[PET-MAD-S 1.6 (machine-learned potential)] Ba2GeF8 (space group #12): volume of the unit cell = 379.5 Å³, number of atoms in the cell = 22
[HSE06] BaSrAu2AsP (space group C2221): conventional cell volume = 612.5 Å³, number of atoms in the cell = 24, volume per atom = 25.52 Å³
[r2SCAN] BaMg5Ge3 (space group Pnma): conventional cell volume (Z = 4) = 819.7 Å³
[GFN1-xTB (tight binding)] SnC8Si (space group #1): unit cell volume = 78.85 Å³, number of formula units Z = 1
[optB86b-vdW] FeRh2In3 (space group #123) (remark: not the ground state): volume of the unit cell (Z = 1) = 98.43 Å³
[EAM (force field)] Pt2NiCo3 (space group #12): unit cell volume (12 atoms) = 145.5 Å³
[r2SCAN] Y3Pt2Ge4 (space group #12): unit cell volume (18 atoms) = 373.1 Å³, volume per atom = 20.73 Å³
[HSEsol] Ca2OSe (space group Pmmm): cell volume = 319.4 Å³, number of formula units Z = 4
[LDA] ordered Mg0.375Zn0.5Cd0.125S (space group #6): unit cell volume = 327.8 Å³, number of atoms in the cell = 16
[SCAN] CdGa2S4 (space group #227): volume of the unit cell (56 atoms) = 1124 Å³, volume per atom = 20.07 Å³
[r2SCAN+rVV10] MgIn2S4 (space group #164): cell volume = 165.8 Å³, number of atoms in the cell = 7
[PET-OMAD-S (machine-learned potential)] ScAlN2 (space group #12): unit cell volume = 183.2 Å³, number of formula units Z = 4
[r2SCAN] CdO (space group #160): unit cell volume (hexagonal axes, 18 atoms) = 293.4 Å³
[r2SCAN] Rb2TlBiO4 (space group #82): unit cell volume = 345.3 Å³, number of formula units Z = 2, volume per atom = 21.58 Å³
[PBEsol] Ba2LiSbO4 (space group #123): unit cell volume (Z = 1) = 149.8 Å³
[PBEsol] Mn2CuCd (space group #216): unit cell volume (Z = 4) = 226.9 Å³, volume per atom = 14.18 Å³
[r2SCAN+rVV10] ZnCr2ZrSe6 (space group #10): unit cell volume (80 atoms) = 1774 Å³
[LDA] Ti3MoAl2 (space group P-3m1): unit cell volume (Z = 1) = 91.15 Å³, volume per atom = 15.19 Å³
[PBE] delafossite AgInO2: cell volume V (hexagonal axes, Z = 3) = 187.0 Å³, volume per atom = 15.58 Å³
[BEEF-vdW] Mg6NiPtPd4 (space group I4/mmm): cell volume (24 atoms) = 387.5 Å³
[r2SCAN] Ra2TeH2 (space group I4/mmm): cell volume V (10 atoms) = 295.8 Å³
[r2SCAN] Lu2S3 (space group R-3c): volume of the unit cell (hexagonal axes, Z = 6) = 713.6 Å³
[MACE-MPA-0 (machine-learned potential)] ordered Sn0.25Ge0.5Si0.25O2 (space group #143): unit cell volume (12 atoms) = 228.0 Å³
[r2SCAN+rVV10] HgIn2Se4 (space group I-42m): unit cell volume = 396.1 Å³, number of formula units Z = 2
[rVV10] Fe3Si (space group P63/mmc): unit cell volume = 89.85 Å³, number of atoms in the cell = 8, volume per atom = 11.23 Å³
[PET-MAD-S 1.6 (machine-learned potential)] Sn4Pb9Si3 (space group P3m1): unit cell volume (Z = 1) = 569.6 Å³
[PBEsol] KGeTaO5 (space group #15): unit cell volume (32 atoms) = 439.5 Å³, volume per atom = 13.73 Å³
[r2SCAN+U+rVV10] Tl5CoCl8 (space group #119): unit-cell volume (Z = 2) = 949.2 Å³, volume per atom = 33.90 Å³
[PBEsol] NaAuBr2 (space group R-3m): conventional cell volume (hexagonal axes, Z = 3) = 292.5 Å³
[SevenNet-0 (machine-learned potential)] MgTi3Ir2NiIn2 (space group Amm2): unit cell volume (18 atoms) = 302.1 Å³
[PBEsol] ordered In0.2Al0.8P0.2As0.8 (space group #44): volume of the unit cell (20 atoms) = 465.9 Å³
[PET-MAD-S 1.6 (machine-learned potential)] ordered AlP0.4As0.6 (space group #119): cell volume V (20 atoms) = 438.7 Å³, volume per atom = 21.93 Å³